DFT results

| Formula | Space group | Theory | Electron DOS mass [mₑ] | Lightest principal electron mass [mₑ] | Effective electron mass m_n* in the direction of largest mass [mₑ] | Energy separation to the next conduction band at the CBM [eV] | DOS effective mass m_d* for holes [mₑ] | Minimum eigenvalue of the hole effective-mass tensor [mₑ] |
|---|---|---|---|---|---|---|---|---|
| triclinic MoRe2Se4 | P-1, #2 | r²SCAN+rVV10 | 3.82 | 0.96 | 3.29 | 0.51 | 2.51 | 1.01 |
| NaAg3Br4 | Pm-3m | r²SCAN+rVV10 | 0.23 | 0.23 | 0.23 | 0.78 | 2.56 | 0.77 |
| rhombohedral TlAlO2 | R-3c, #167 | r2SCAN meta-GGA | 3.16 | 0.44 | 4.08 | 0.06 | 1.45 | 1.13 |